When the (110) CuMg₂GaS₄ surface (No. 121) (outermost layer Mg₂S₂, subsurface CuGaS₂, from the bulk band edges) is calculated with HSE06, the surface IP is 6.16 eV.
When the (10-14) surface of BaSrO2 (R-3m) is calculated with r²SCAN, the surface IP is 3.50 eV.
We ran r²SCAN on the (101) surface of ZrO2 (P42/nmc) and found that its surface IP is 7.26 eV.
We ran r²SCAN on the (100) GaAl₃P₂S₃ surface (No. 4) and found that its surface IP is 6.48 eV.
When the (101̄2) molybdenum dinitride surface (No. 187) (outermost layer N, subsurface MoN, from the bulk band edges) is calculated with HSE06, the surface IP is 5.58 eV.
We ran r2SCAN+rVV10 on the (110) CsTl₃Sn₄S₆ surface (No. 2) and found that its surface IP is 3.74 eV.
When the (210) ordered Ga₀.₇₅Al₀.₂₅Sb surface (No. 215) (outermost layer half a plane of Sb, subsurface GaAl, from the bulk band edges) is calculated with r2SCAN+rVV10, the surface IP is 4.63 eV.
We ran HSE06 on the (010) surface of InAl4Sb5 (Imm2) (ending in AlSb over InSb, from the bulk band edges) and found that its surface IP is 5.03 eV.